DFT results

Ac5Mo2O12 in C2/m, monoclinic / r2SCAN+U / closest Mo–O contact distance: 1.95 Å / closest Ac–O contact distance: 2.52 Å
Ga3AlP2Sb2 in P3m1, trigonal, +2% uniaxial strain along [11-20] / DFT (r2SCAN) / electronic density of states near the Fermi level (within about 0.2 eV): 0.023 states/eV per atom / energy relative to the unstrained structure: 3.025 meV/atom / longitudinal stress in uniaxial tension (+) or compression (−): 1.958 GPa
Fd-3m ZnRh2O4(110) on F-43m SiC(110) / r2SCAN+rVV10 / W_sep: 3.45 J m⁻² / shortest film–substrate distance: 1.45 Å / interface dipole Δ: -0.47 eV
LaAgC in P4/nmm / DFT (r2SCAN) / volume: 22.3 A^3/atom
beta-Si3N4, Ge-for-Si substitution paired with a Hf-for-Si substitution / DFT (r2SCAN) / binding energy (isolated defects minus complex) for (Ge_Si-Hf_Si)⁰ from Ge_Si⁰ + Hf_Si⁰: -0.06 eV / binding energy (isolated defects minus complex) for (Ge_Si-Hf_Si)²⁻ from Ge_Si²⁻ + Hf_Si⁰: 0.62 eV
KRb2Ag3BiSb in R3m / hybrid DFT (HSE06) / heat of formation: -0.35 eV/atom
double perovskite Ba2CoReO6, transition: Curie / HSE06 fit to orders, Monte Carlo / T_C from J_ij fitted to HSE06 energies of spin configurations: 41 K
Pa2O5 in C2/c, monoclinic / hybrid DFT (HSE06) / calculated E_g (direct): 4.82 eV / calculated E_g^SOC: 4.15 eV / calculated lowest direct bandgap including spin-orbit interaction: 4.48 eV